Simulation summary

We ran r2SCAN meta-GGA on Gd3B2N4 (Immm) and found that its ΔH$_f$ is -1.6 eV/atom.
When the interface between Au (001) and SrMoO$_4$ (001) is calculated with r²SCAN+rVV10 (remark: this method failed a lab check: a work of adhesion's change between two substrates), the interfacial work of separation is 0.53 J m⁻², the min(W$_{sep}$, 2γ_metal) is 0.53 J m⁻² and the equilibrium contact angle is 128 °.
We ran DFT (PBEsol) on F6 Hg1 Pd1 (R-3, no. 148) (on the lattice of NiHgF6) and found that its static dielectric constant is 8.
We ran r2SCAN meta-GGA on TaWMo (Fmm2) and found that its ΔH$_f$ is -0.1 eV/atom.
We ran r2SCAN meta-GGA on inverse spinel nickel indium sulfide (Imma, no. 74) (at 300 K) and found that its wavenumber below which modes carry 50% of the heat in a polycrystal with 100 nm grains is 55 cm⁻¹ and its wavenumber below which modes carry 90% of the heat in a polycrystal with 100 nm grains is 146 cm⁻¹.
When FrLiSO3·2H2O (Cm) is calculated with r2SCAN meta-GGA, the energy separation between the two highest valence bands is 0.83 eV.
When Al3 Cu1 Mo4 (P3m1, no. 156) (on the lattice of Ti4CuAl3) is calculated with BLYP, the density of states N(E) averaged over approximately E$_F$ ± 0.2 eV is 0.900 states/eV per atom.
We ran r2SCAN meta-GGA on Al1 Lu1 Pd1 (P-62m, no. 189) and found that its real part of the relative permittivity at 633 nm is -2.3 and its ε$_2$ at 633 nm is 13.
When Ba1 F6 Ga1 In1 (P3m1, no. 156) is calculated with r2SCAN meta-GGA, the average Bader charge of Ba is 1.76 e, the average Bader charge of In is 0.95 e, the average Bader charge of Ga is 2.17 e and the average Bader charge of F is -0.81 e.
We ran r²SCAN shifted to the HSE06 gap with spin–orbit coupling on Bi2P4O13 (C2/c) and found that its refractive index at 589 nm in a direction 30° from the a axis is 1.76, its principal refractive index at 589 nm (axis inclined 13° to c) is 1.81 and its refractive index along the b axis at 589 nm is 1.82.
When Na2 S3 Ti1 (C2/m, no. 12) is calculated with r2SCAN meta-GGA, the m$_h$* (∥ a) is 0.37 m_0, the effective mass of holes in the b direction is 0.89 m_0 and the effective hole mass along the ab-plane normal is 6.8 m_0.
We ran r²SCAN+rVV10 shifted to the HSE06 gap on Be1 K2 Se4 Sn1 (I-4, no. 82) and found that its refractive index in the long-wavelength limit is 2.34, its high-frequency dielectric constant ε$_∞$ is 5.48, its real refractive index (589 nm) is 2.54, its static electronic birefringence is 0.168, its refractive-index anisotropy at 589 nm is 0.170 and its threshold energy for direct absorption of 1 per micrometer is 2.72 eV.
When Rh2 Sn1 Ta1 (I4/mmm, no. 139) is calculated with r2SCAN meta-GGA, the Rh 4d orbital occupancy per atom is 8.4, the centre of gravity of the occupied Rh 4d states with respect to the Fermi energy is -3.33 eV, the Ta 5d orbital occupancy per atom is 3.9, the centre of gravity of the occupied Ta 5d states with respect to the Fermi energy is -3.45 eV, the Sn 5s orbital occupancy per atom is 1.2 and the centre of gravity of the occupied Sn 5s states with respect to the Fermi energy is -9.31 eV.
We ran r²SCAN+U on Fe2 Ir1 Mn1 O6 (P-1, no. 2) and found that its V/N is 11 Å^3/atom.
When AlB2-type niobium diboride (P6/mmm, no. 191) is calculated with r2SCAN meta-GGA, the magnitude of the B quadrupole coupling constant is 0.080 MHz and the max. NQR freq. (B) is 0.040 MHz.
We ran r2SCAN meta-GGA on Ga2 Ir1 Sc8 (C2/m, no. 12) and found that its electric field gradient V$_{zz}$ at Ga is -3.26 ×10²¹ V/m², its Ga-site field-gradient asymmetry parameter is 0.85, its magnitude of the Ga quadrupole coupling constant is 13.5 MHz and its max. NQR freq. (Ga) is 7.52 MHz.